Simulation summary

r2SCAN run on rhombohedral bismuth indate (BiInO3) in R-3, rhombohedral finished: ω_max = 578 cm⁻¹, highest Γ-point LO phonon wavenumber = 578 cm⁻¹, mean phonon frequency = 270 cm⁻¹, Debye temperature from the mean lattice vibrational frequency = 517 K, largest phonon DOS gap = 0 cm⁻¹, zero-point energy = 50.1 meV/atom
r²SCAN+U run on tetragonal CsTiF4 in P4/nmm, tetragonal finished: ω_max = 672 cm⁻¹, highest Γ-point LO phonon wavenumber = 667 cm⁻¹, mean phonon frequency = 236 cm⁻¹, Debye temperature from the mean lattice vibrational frequency = 453 K, largest phonon DOS gap = 28 cm⁻¹, zero-point energy = 43.9 meV/atom
r2SCAN run on LiTi2(PO4)3 in R-3c finished: ω_max = 1254 cm⁻¹, highest Γ-point LO phonon wavenumber = 1254 cm⁻¹, mean phonon frequency = 492 cm⁻¹, Debye temperature from the mean lattice vibrational frequency = 944 K, largest phonon DOS gap = 285 cm⁻¹, zero-point energy = 91.6 meV/atom
r²SCAN+U run on Ba2La2Mn4O11 in Cmmm (remark: may be too low, without LO-TO splitting) finished: ω_max = 679 cm⁻¹
r²SCAN+U run on triclinic SrV2(P2O7)2 in P-1, triclinic finished: ω_max = 1277 cm⁻¹, highest Γ-point LO phonon wavenumber = 1269 cm⁻¹, mean phonon frequency = 507 cm⁻¹, Debye temperature from the mean lattice vibrational frequency = 972 K, largest phonon DOS gap = 164 cm⁻¹, zero-point energy = 94.3 meV/atom
r²SCAN+U run on triclinic CeB2O4Cl in P-1, triclinic finished: ω_max = 1565 cm⁻¹, highest Γ-point LO phonon wavenumber = 1550 cm⁻¹, mean phonon frequency = 528 cm⁻¹, Debye temperature from the mean lattice vibrational frequency = 1012 K, largest phonon DOS gap = 107 cm⁻¹, zero-point energy = 98.1 meV/atom
r2SCAN run on orthorhombic Sr3VO6 in Cmc21, orthorhombic finished: ω_max = 866 cm⁻¹, highest Γ-point LO phonon wavenumber = 854 cm⁻¹, mean phonon frequency = 308 cm⁻¹, Debye temperature from the mean lattice vibrational frequency = 591 K, largest phonon DOS gap = 321 cm⁻¹, zero-point energy = 57.3 meV/atom
r2SCAN run on hexagonal ThTc2 in P63/mmc, hexagonal finished: ω_max = 256 cm⁻¹, mean phonon frequency = 129 cm⁻¹, Debye temperature from the mean lattice vibrational frequency = 247 K, largest phonon DOS gap = 0 cm⁻¹, zero-point energy = 23.9 meV/atom, c_v at 298 K = 0.169 J g⁻¹ K⁻¹
r2SCAN run on cubic Ba2BiScO6 in Fm-3m, cubic finished: ω_max = 713 cm⁻¹, mean phonon frequency = 276 cm⁻¹, Debye temperature from the mean lattice vibrational frequency = 530 K, largest phonon DOS gap = 109 cm⁻¹, zero-point energy = 51.4 meV/atom, c_v at 298 K = 0.335 J g⁻¹ K⁻¹
r²SCAN+U run on MgFeCrO4 in P4122 finished: ω_max = 681 cm⁻¹, highest Γ-point LO phonon wavenumber = 672 cm⁻¹, mean phonon frequency = 395 cm⁻¹, Debye temperature from the mean lattice vibrational frequency = 758 K, largest phonon DOS gap = 28 cm⁻¹, zero-point energy = 73.5 meV/atom
r²SCAN+U run on trigonal Ti2V4O9 in P-3c1, trigonal finished: ω_max = 680 cm⁻¹, highest Γ-point LO phonon wavenumber = 675 cm⁻¹, mean phonon frequency = 381 cm⁻¹, Debye temperature from the mean lattice vibrational frequency = 731 K, largest phonon DOS gap = 0 cm⁻¹, zero-point energy = 70.9 meV/atom
r2SCAN run on Ag2RuF8 in C2/m (remark: may be too low, without LO-TO splitting) finished: ω_max = 655 cm⁻¹
r²SCAN+U run on ErCrTeO6 in P-31c finished: ω_max = 749 cm⁻¹, mean phonon frequency = 397 cm⁻¹, Debye temperature from the mean lattice vibrational frequency = 762 K, largest phonon DOS gap = 64 cm⁻¹, zero-point energy = 73.9 meV/atom, c_v at 298 K = 0.367 J g⁻¹ K⁻¹
r²SCAN+U run on rhombohedral cobalt silicofluoride (CoSiF6) in R-3, rhombohedral finished: ω_max = 848 cm⁻¹, highest Γ-point LO phonon wavenumber = 846 cm⁻¹, mean phonon frequency = 372 cm⁻¹, Debye temperature from the mean lattice vibrational frequency = 714 K, largest phonon DOS gap = 99 cm⁻¹, zero-point energy = 69.3 meV/atom
r2SCAN run on BaY2ZnO5 in Pnma finished: ω_max = 612 cm⁻¹, highest Γ-point LO phonon wavenumber = 603 cm⁻¹, mean phonon frequency = 282 cm⁻¹, Debye temperature from the mean lattice vibrational frequency = 542 K, largest phonon DOS gap = 0 cm⁻¹, zero-point energy = 52.5 meV/atom
r2SCAN run on hexagonal Ba3Pt2ZrO9 in P63/mmc, hexagonal finished: ω_max = 810 cm⁻¹, mean phonon frequency = 308 cm⁻¹, Debye temperature from the mean lattice vibrational frequency = 591 K, largest phonon DOS gap = 58 cm⁻¹, zero-point energy = 57.3 meV/atom, c_v at 298 K = 0.291 J g⁻¹ K⁻¹
r²SCAN+rVV10 run on orthorhombic Sr3As4 in Fdd2, orthorhombic finished: ω_max = 239 cm⁻¹, highest Γ-point LO phonon wavenumber = 239 cm⁻¹, mean phonon frequency = 126 cm⁻¹, Debye temperature from the mean lattice vibrational frequency = 243 K, largest phonon DOS gap = 37 cm⁻¹, zero-point energy = 23.5 meV/atom
r2SCAN run on hexagonal HfBeSi in P63/mmc, hexagonal finished: ω_max = 726 cm⁻¹, mean phonon frequency = 348 cm⁻¹, Debye temperature from the mean lattice vibrational frequency = 667 K, largest phonon DOS gap = 235 cm⁻¹, zero-point energy = 64.7 meV/atom, c_v at 298 K = 0.268 J g⁻¹ K⁻¹
r²SCAN+U run on tetragonal manganese(II) tantalate (MnTa2O6) in P42/mnm, tetragonal finished: ω_max = 882 cm⁻¹, mean phonon frequency = 356 cm⁻¹, Debye temperature from the mean lattice vibrational frequency = 683 K, largest phonon DOS gap = 28 cm⁻¹, zero-point energy = 66.2 meV/atom, c_v at 298 K = 0.335 J g⁻¹ K⁻¹
r2SCAN run on tetragonal ordered CuGa0.5Al0.5S2 in I-42m, tetragonal finished: ω_max = 468 cm⁻¹, highest Γ-point LO phonon wavenumber = 467 cm⁻¹, mean phonon frequency = 235 cm⁻¹, Debye temperature from the mean lattice vibrational frequency = 450 K, largest phonon DOS gap = 44 cm⁻¹, zero-point energy = 43.6 meV/atom
r2SCAN run on tetragonal AgCd2GaO4 in I-42m, tetragonal (remark: may be too low, without LO-TO splitting) finished: ω_max = 648 cm⁻¹
r2SCAN run on MoZn7 in Fm-3m finished: ω_max = 244 cm⁻¹, mean phonon frequency = 142 cm⁻¹, Debye temperature from the mean lattice vibrational frequency = 272 K, largest phonon DOS gap = 0 cm⁻¹, zero-point energy = 26.3 meV/atom, c_v at 298 K = 0.345 J g⁻¹ K⁻¹
r²SCAN+U run on LaCrO4 in P21/c finished: ω_max = 932 cm⁻¹, highest Γ-point LO phonon wavenumber = 908 cm⁻¹, mean phonon frequency = 359 cm⁻¹, Debye temperature from the mean lattice vibrational frequency = 689 K, largest phonon DOS gap = 213 cm⁻¹, zero-point energy = 66.8 meV/atom
r²SCAN+rVV10 run on triclinic BaSbSe2F in P-1, triclinic finished: ω_max = 331 cm⁻¹, highest Γ-point LO phonon wavenumber = 331 cm⁻¹, mean phonon frequency = 137 cm⁻¹, Debye temperature from the mean lattice vibrational frequency = 262 K, largest phonon DOS gap = 16 cm⁻¹, zero-point energy = 25.4 meV/atom
r2SCAN run on orthorhombic Na2PtO2 in Immm, orthorhombic finished: ω_max = 643 cm⁻¹, highest Γ-point LO phonon wavenumber = 643 cm⁻¹, mean phonon frequency = 290 cm⁻¹, Debye temperature from the mean lattice vibrational frequency = 557 K, largest phonon DOS gap = 44 cm⁻¹, zero-point energy = 54.0 meV/atom
r²SCAN+rVV10 run on rhombohedral TlGdS2 in R-3m, rhombohedral finished: ω_max = 282 cm⁻¹, highest Γ-point LO phonon wavenumber = 270 cm⁻¹, mean phonon frequency = 142 cm⁻¹, Debye temperature from the mean lattice vibrational frequency = 272 K, zero-point energy = 26.4 meV/atom
r2SCAN run on Mg2BN2Br in C2/c finished: ω_max = 1831 cm⁻¹, highest Γ-point LO phonon wavenumber = 1831 cm⁻¹, mean phonon frequency = 436 cm⁻¹, Debye temperature from the mean lattice vibrational frequency = 836 K, largest phonon DOS gap = 641 cm⁻¹, zero-point energy = 81.0 meV/atom
r2SCAN run on YSb3O9 in P21/m finished: ω_max = 908 cm⁻¹, highest Γ-point LO phonon wavenumber = 908 cm⁻¹, mean phonon frequency = 393 cm⁻¹, Debye temperature from the mean lattice vibrational frequency = 754 K, largest phonon DOS gap = 12 cm⁻¹, zero-point energy = 73.1 meV/atom
r2SCAN run on monoclinic IrSbP in P21/c, monoclinic finished: ω_max = 461 cm⁻¹, mean phonon frequency = 226 cm⁻¹, Debye temperature from the mean lattice vibrational frequency = 433 K, largest phonon DOS gap = 75 cm⁻¹, zero-point energy = 41.9 meV/atom, c_v at 298 K = 0.194 J g⁻¹ K⁻¹
r²SCAN+rVV10 run on rhombohedral Cs4SrI6 in R-3c, rhombohedral finished: ω_max = 139 cm⁻¹, highest Γ-point LO phonon wavenumber = 139 cm⁻¹, mean phonon frequency = 60 cm⁻¹, Debye temperature from the mean lattice vibrational frequency = 116 K, largest phonon DOS gap = 31 cm⁻¹, zero-point energy = 11.2 meV/atom
r²SCAN+rVV10 run on monoclinic Ag2IrF8 in C2/m, monoclinic (remark: has imaginary modes; may be too low, without LO-TO splitting) finished: ω_max = 631 cm⁻¹
r2SCAN run on Ba2BiSbO6 in R-3 finished: ω_max = 687 cm⁻¹, mean phonon frequency = 257 cm⁻¹, Debye temperature from the mean lattice vibrational frequency = 494 K, largest phonon DOS gap = 58 cm⁻¹, zero-point energy = 47.9 meV/atom, c_v at 298 K = 0.303 J g⁻¹ K⁻¹